Sc4MgPdAl2 (R-3m) was studied in r²SCAN, where its CIELAB lightness L* equals 78, its a* value equals 1, its color parameter b* equals 4 and its CIELAB chroma equals 4.

NiMg₄Y (Pmma, No. 51) was studied in r²SCAN, where its K0 equals 52 GPa.

MoPa₂CoO₈ (I4̄, No. 82) was studied in r²SCAN+U shifted to the HSE06 gap, where its direct absorption edge (α = 1 μm⁻¹) equals 3.02 eV, its theoretical absorption threshold measured from the band-gap energy equals 0.26 eV, its direct absorption edge (α = 10 μm⁻¹) equals 3.46 eV, its direct optical absorption coefficient α at λ = 589 nm equals 0.00 per μm and its limiting efficiency of a 0.5-micrometre-thick solar cell based on the direct absorption spectrum equals 4.0 %.

Within r²SCAN, OsCs₂F₆ (P3̄m1, No. 164) is found to have a modulus of rigidity of 11.4 GPa, a modulus of elasticity in tension of 29.8 GPa, a Poisson's ratio of 0.30, a crystallographic density Dx of 5.60 g/cm3, a bulk modulus of elasticity of 24.8 GPa and a universal anisotropy of 0.26.

Rb₅SiAs₃ (Pnma, No. 62) was studied in r²SCAN+rVV10, where its electron effective mass me* along the a direction equals 0.80 m_0, its electron effective mass along the b axis equals 0.95 m_0 and its electron effective mass along the c axis equals 1.5 m_0.

Within r²SCAN, MgCO₃ (Pnma, No. 62) is found to have a C44 of 95.7 GPa, a C55 of 57.4 GPa and a C66 of 50.0 GPa.

Within r²SCAN+U, Sm2Mo2O7 (I41/a) is found to have an average spin moment per Mo atom including induced moments of 2 μ_B.

Within r²SCAN, Nb4GaC2As (P-6m2) (remark: metallic, and in good metals electrons carry most of the heat) is found to have a ratio of bulk to shear moduli (K/G) of 1.70, a compressional wave velocity of 6.72 km/s, a transverse sound velocity of 3.86 km/s, a Debye velocity of 4.29 km/s, a Debye temp. of 524 K and a minimum lattice contribution to the thermal conductivity of 1.4 W/(m K).

Within HSE06, CuPt-ordered GaAs₀.₅P₀.₅ (R3m, No. 160) is found to have a theoretical band gap of 1.81 eV. In the lab, GaAs0.5P0.5 (alloy, F-43m) shows a band gap of 2.05 eV.

TiNH (F-43m) (+1.5% shear strain between [001] and [110]) was studied in HSE06, where its lowest optical phonon frequency at Γ (imaginary shown as negative) equals 154.8 cm^-1.

Sr2ScZrO6 (C2/m) was studied in HSE06, where its theoretical band gap in one spin channel equals 5.92 eV.

Nb₂Ta₂Ti₃ (C2/m, No. 12) was studied in r²SCAN, where its nearest-neighbour Nb–Nb distance equals 2.77 Å, its first-neighbor distance r(Ta–Nb) equals 2.81 Å and its nearest-neighbour Ti–Ti distance equals 2.85 Å.

C₂₀H₂₂F₆S₂Sb (P1̄, No. 2) was studied in r²SCAN+rVV10 shifted to the HSE06 gap, where its direct optical absorption coefficient α at λ = 589 nm equals 0.00 per μm.

Within HSE06 + SOC, p-type conduction in CuK₅Sb₂ (R3̄m, No. 166) is found to have a max. power factor/τ (T = 300 K) of 5.2 ×10¹⁰ W/(m K² s), a max. power factor/τ (T = 600 K) of 12 ×10¹⁰ W/(m K² s) and a max. power factor/τ (T = 900 K) of 16 ×10¹⁰ W/(m K² s).

Within r²SCAN, La2AgAu3Si4 (P-4m2) is found to have a heat of formation of -0.61 eV atom⁻¹.

Within r²SCAN+rVV10, IrTaSe₄ (Cm, No. 8) is found to have an Ir 5d orbital occupancy per atom of 7.6, an occupied Ir 5d band centre relative to the VBM of -3.24 eV, a Ta 5d orbital occupancy per atom of 3.8, a Se 4p orbital occupancy per atom of 4.3 and an occupied Se 4p band centre relative to the VBM of -3.25 eV.

Within PBEsol, ZnRhMg (Imma, No. 74) is found to have a K0 of 122 GPa.

V_{Ga}–Li_{Zn} in ZnGaInO₄ (P2/m, No. 10) (atomically ordered alloy) was studied in PBE0 (remark: Li_Zn–v_Ga(0) can rearrange into a lower defect; Li_Zn–v_Ga can rearrange into a lower defect; the host may rearrange around v_Ga(0); v_Ga can rearrange into a lower defect), where its complex binding energy for (Li_{Zn}-V_{Ga})⁰ from Li_{Zn}⁰ + V_{Ga}⁰ (positive if bound) equals 1.52 eV.

Within r²SCAN+rVV10, Ba-doped HfO₂ glass (20 cation % Ba) (remark: a learned potential made the glass) is found to have a specific heat capacity in the harmonic approximation at 500 K of 0.317 J/(g K) and a specific heat capacity in the harmonic approximation at 600 K of 0.326 J/(g K).

Os₄Cd₃CuO₁₃F (Cm, No. 8) was studied in r²SCAN+U, where its energy gain of the lowest magnetic state found (collinear or noncollinear) over the trial's own order equals 10.5 meV per magnetic atom, its energy lowering due to spin noncollinearity with the structure frozen equals 14.4 meV per magnetic atom, its E(lowest collinear) − E(noncollinear) equals 0.0 meV per magnetic atom, its energy gain of noncoplanar order over the lowest coplanar or collinear state equals 0.0 meV per magnetic atom, its magnetisation with non-collinear order allowed equals 0.00 T and its resultant moment per magnetic site with spin orientations relaxed equals 0.02 μ_B.

Within r²SCAN with hybrid band edges, a Mg₀.₆Sc₀.₄O₁.₂/1L MoTe₂ gate stack (remark: a learned potential made the glass; this method failed its lab check) is found to have a ΔEc (insulator relative to the semiconductor) of 2.677 eV and a ΔEv (hole barrier) of 1.82 eV.

Within r²SCAN, the (110) surface of MnCoAl (P42/mnm) is found to have a vacuum work function of 3.67 eV.

Within PBEsol, NbAlSc₂O₇ (C2/m, No. 12) (C2/m-ordered, unlike-pair fraction 100%) is found to have a heat of formation of -3.22 eV atom⁻¹.

ScCaNaBr₆ (P3̄1c, No. 163) was studied in r²SCAN+rVV10, where its energy above the hull (EAH) equals 8 meV/atom, its E_coh equals 3.85 eV atom⁻¹ and its crystallographic density Dx equals 3.59 g/cm3.

Within LDA, In2SnS (I-42d) (-0.75% biaxial strain in the (001) plane) is found to have an energy relative to the unstrained structure of 0.623 meV/atom and a mean in-plane stress (negative in compression) of -0.397 GPa.

Within r²SCAN+rVV10, the (100) facet of In₂GeSe₄ (C2/m, No. 12) (terminated by half a layer of Ge over Se, from the bulk band edges) is found to have a surface electron affinity of 4.62 eV.

Within r²SCAN, ScSr₂F₇ (P2₁/c, No. 14) (at a temperature of 300 K) is found to have a phonon frequency below which 50% of the heat is carried of 50 cm^-1 and a phonon frequency below which 90% of the heat is carried of 156 cm^-1.

Pd₉Zr₂La (P4/mmm, No. 123) was studied in r²SCAN, where its ωp equals 3.3 eV, its Fermi velocity vF (rms) equals 0.78 ×10⁶ m/s, its ħω_ln equals 15 meV, its Allen–Dynes root-mean-square phonon frequency ω2 equals 17 meV, its EPC constant λ × second moment of the phonon energy ⟨ω²⟩ equals 18 meV² and its λ-weighted median phonon energy equals 16 meV.

Sc3GaO6 (R-3) was studied in r²SCAN, where its K0 equals 190 GPa.

Within r²SCAN, Sc3PdGaAl2Ge2 (Amm2) is found to have a Ga 4p orbital occupancy per atom of 2.4, a normalized first moment of the occupied Ga 4p projected density of states about EF of -3.90 eV, an Al 3p orbital occupancy per atom of 2.3, a normalized first moment of the occupied Al 3p projected density of states about EF of -4.06 eV, a Ge 4s orbital occupancy per atom of 1.3 and a normalized first moment of the occupied Ge 4s projected density of states about EF of -9.52 eV.

Within r²SCAN, Ca2MgPt4Ga3 (P-4m2) is found to have an ε2^inter(3 eV) of 7.8 and an ε2^inter(5 eV) of 5.6.

Within r²SCAN+rVV10, TlAsBr₃ (C2/m, No. 12) is found to have an energy separation ΔE to the next valence band of 0.03 eV.